Simulation summary

| Formula | Symmetry | Method | 50 K vibrational entropy [J/(mol K)] | 100 K vibrational entropy [J/(mol K)] | 200 K vibrational entropy [J/(mol K)] | 298 K vibrational entropy [J/(mol K)] | 600 K vibrational entropy [J/(mol K)] | 1000 K vibrational entropy [J/(mol K)] | experiment |
|---|---|---|---|---|---|---|---|---|---|
| CaHfV2O8 | No. 119 | r2SCAN | 12 | 53 | 146 | 226 | 398 | 542 | - |
| Rb2Pt(IO3)6 | No. 148 | r2SCAN | 84 | 232 | 483 | 678 | 1083 | 1412 | - |
| Ca3(BO3)As | No. 194 | r2SCAN | 11.2 | 48.8 | 123.2 | 180.0 | 296.8 | 392.0 | - |
| TbOCl | P4/nmm | r2SCAN | 7.8 | 26.1 | 58.5 | 82.5 | 130.5 | 168.0 | - |
| CuNi3O4 | No. 65 | r2SCAN+U | 4.8 | 30.4 | 98.4 | 157.6 | 282.4 | 380.8 | - |
| NaCuMnSe2 | P3m1 | r2SCAN | 28.0 | 76.5 | 148.5 | 195.5 | 281.0 | 344.0 | - |
| Mg3WO6 | No. 148 | r2SCAN | 8 | 34 | 105 | 171 | 318 | 438 | - |
| Cs2SrPuO6 | No. 225 | r2SCAN | 37 | 106 | 218 | 299 | 460 | 584 | - |
| defect pyrochlore CsFe2F6 | No. 62 | r2SCAN+U | 34.2 | 90.0 | 188.1 | 261.0 | 405.9 | 517.5 | - |
| SrTiGe2O7 | No. 5 | r2SCAN | 13 | 52 | 136 | 209 | 370 | 502 | - |
| spinel ZnSc2Se4 | - | r2SCAN | 25.2 | 83.3 | 178.5 | 242.9 | 361.2 | 449.4 | - |
| BiCrO4F | C2/m | r2SCAN | 26.6 | 66.5 | 133.0 | 182.7 | 286.3 | 371.0 | - |
| MnSO4 | Pmn21 | r2SCAN+U | 7.8 | 30.6 | 73.8 | 109.2 | 189.6 | 259.2 | MnSO4 (Cmcm): standard entropy 112.1 J/(mol K) (298 K) |
| La2ReO5 | I4/m | r2SCAN | 14.4 | 51.2 | 124.8 | 184.0 | 308.0 | 406.4 | - |
| ordered Mg0.5Zn0.5Se | No. 160 | r2SCAN+rVV10 | 9.0 | 24.8 | 50.6 | 68.6 | 102.0 | 127.2 | - |
| saltonseaite (K3NaMnCl6) | - | r2SCAN+U+rVV10 | 48 | 153 | 310 | 414 | 601 | 740 | - |
| Cs2MnF5 | No. 123 | r2SCAN+U | 46.4 | 107.2 | 202.4 | 269.6 | 400.0 | 499.2 | - |
| type-II clathrate germanium (Ge) | - | r2SCAN | 3.1 | 10.0 | 22.5 | 31.3 | 48.0 | 60.6 | Ge (diamond): standard entropy 31.1 J/(mol K) (298 K, marked uncertain) |
| PrZnSbO | P4/nmm | r2SCAN | 20.0 | 54.0 | 105.2 | 140.0 | 206.8 | 256.8 | - |
| CrSnO2 | No. 194 | r2SCAN+U | 7.6 | 23.6 | 56.8 | 85.6 | 147.2 | 196.4 | - |
| Ru2TiSi | No. 225 | r2SCAN | 2.8 | 18.8 | 60.4 | 93.2 | 158.8 | 208.4 | - |
| Mg4TeSe2S | No. 115 | r2SCAN+rVV10 | 32.8 | 88.8 | 184.8 | 254.4 | 387.2 | 488.0 | - |
| Fe3Co3Si2 | No. 160 | r2SCAN | 4.0 | 32.0 | 112.0 | 176.8 | 306.4 | 406.4 | - |
| Mn2Ir | Cmcm | r2SCAN | 6.9 | 28.2 | 66.9 | 93.9 | 144.6 | 182.4 | - |
| Y6NiSi2S14 | P3 | r2SCAN | 48 | 182 | 442 | 635 | 1010 | 1297 | - |
| PbCl2-type barium chlorobromide (BaBrCl) | - | r2SCAN+rVV10 | 25.8 | 61.2 | 107.7 | 136.5 | 188.4 | 226.5 | - |
| NASICON-type AgHf2(PO4)3 | - | r2SCAN | 52 | 126 | 259 | 367 | 612 | 821 | - |
| BaSrAuN | No. 63 | r2SCAN+rVV10 | 34.4 | 75.6 | 131.6 | 168.0 | 235.6 | 286.4 | - |
| LiBa3IrO6 | No. 15 | r2SCAN | 26 | 87 | 199 | 285 | 460 | 595 | - |
| cubic rubidium magnesium trifluoride (RbMgF3) | - | r2SCAN | 7.0 | 31.0 | 83.0 | 123.5 | 204.5 | 267.0 | - |
| Ag2CuTaS4 | No. 31 | r2SCAN | 61.6 | 129.6 | 232.0 | 302.4 | 435.2 | 536.0 | - |
| CaAgAs | P-62m | r2SCAN | 15.3 | 44.7 | 87.9 | 116.1 | 167.4 | 205.5 | - |